Calculated properties

Within r2SCAN, BaZn3F9 [#191] is found to have a spectral width of the indefinite-permittivity range of 0.24 eV and a mean ε2 over 800–2500 nm (interband only, no Drude term) of 1.0. Within r2SCAN, EuRuO4 [#60] is found to have an O 2p electron count per atom (filled states) of 4.8 and an occupied O 2p band centre relative to the VBM of -3.19 eV.